{"formula": "MnV3(PO4)6", "sg": "P1", "xc": "r2SCAN+U", "unit cell volume [Å³]": 419.9, "number of formula units Z": 1, "volume per atom [Å³]": 12.35}
{"formula": "Ca2Cu15Ag2", "sg": "R-3m", "xc": "r2SCAN", "unit cell volume (hexagonal axes, Z = 3) [Å³]": 803.7, "volume per atom [Å³]": 14.10}